Calculated properties

* LaIr3Si7 (space group R-3c), (11-23) surface, ending in Si over Si and 2 Si, from the bulk band edges: DFT-r2SCAN surface electron affinity 4.0 eV
* FeAlO(PO4) (space group P21/c), (010) surface, ending in O over AlO2, from the bulk band edges: r2SCAN+U surface electron affinity 3.6 eV
* Cd3Zn2SeTe4 (space group I-4m2), (100) surface, 4.4 Å film: DFT-r2SCAN surface electron affinity 3.5 eV
* ZnIn2Se4 (space group I-4), (100) surface, ending in Se over Se and ZnIn2, from the bulk band edges: r2SCAN+rVV10 surface electron affinity 5.1 eV